DFT results

When MnUTe3 (Cmcm) is calculated with r2SCAN+rVV10, the magnetic moment is 7.02 μB/formula unit.

We ran r2SCAN+rVV10 on SbAsTeS (P2_1/m) and found that its magnetic moment is 0.00 μB/formula unit.

When Ti6Al4Bi (P4/nmm) is calculated with r²SCAN, the magnetic moment is 0.00 μB/formula unit.

When K3SbO4 (Pmn2_1) is calculated with r²SCAN, the magnetic moment is 0.00 μB/formula unit.

When CdNiO2 (Pmmm) is calculated with HSE, the magnetic moment is 0.00 μB/formula unit.

When BaCuCrTeS2 (P2_1/m) is calculated with GGA-PBEsol (remark: another spin order may be lower), the magnetic moment is 3.00 μB/formula unit.

We ran GGA-PBEsol on Ba2Zr2Al7As (P-3m1) and found that its magnetic moment is 0.00 μB/formula unit.

We ran r2SCAN+U on Ca2MnNpO6 (R-3) and found that its magnetic moment is 6.0 μB/formula unit.